1. KLiTe [P4/nmm], T = 300 K: r²SCAN+rVV10 median free path ℓ of the phonons that carry heat 20 nm, median group velocity v_g of the heat carriers 1.7 km s⁻¹, median lifetime of the phonons responsible for heat conduction 12 ps
2. SrMo2O4(AsO4)2 [P21/c], T = 600 K: r²SCAN median free path ℓ of the phonons that carry heat 2.1 nm, median group velocity v_g of the heat carriers 2.0 km s⁻¹, median lifetime of the phonons responsible for heat conduction 1.3 ps
3. Sr3SbBO3 [P63/mmc], T = 300 K: r²SCAN median free path ℓ of the phonons that carry heat 24 nm, median group velocity v_g of the heat carriers 2.4 km s⁻¹, median lifetime of the phonons responsible for heat conduction 10 ps
4. Rb2MnO3 [Cmcm], T = 300 K: r²SCAN+U median free path ℓ of the phonons that carry heat 4.0 nm, median group velocity v_g of the heat carriers 3.0 km s⁻¹, median lifetime of the phonons responsible for heat conduction 0.93 ps
5. ZnCrN2 [Pna21], at 300 K: r²SCAN median free path ℓ of the phonons that carry heat 240 nm, median group velocity v_g of the heat carriers 3.3 km s⁻¹, median lifetime of the phonons responsible for heat conduction 63 ps
6. half-Heusler GdNiBi, T = 600 K: r²SCAN median free path ℓ of the phonons that carry heat 12 nm, median group velocity v_g of the heat carriers 2.0 km s⁻¹, median lifetime of the phonons responsible for heat conduction 5.8 ps
7. BaAsS3 [P21/c], T = 600 K: r²SCAN+rVV10 median free path ℓ of the phonons that carry heat 18 nm, median group velocity v_g of the heat carriers 1.9 km s⁻¹, median lifetime of the phonons responsible for heat conduction 8.3 ps
8. ordered K0.25Li0.75BO2 [R-3], T = 300 K: r²SCAN median free path ℓ of the phonons that carry heat 32 nm, median group velocity v_g of the heat carriers 3.6 km s⁻¹, median lifetime of the phonons responsible for heat conduction 6.6 ps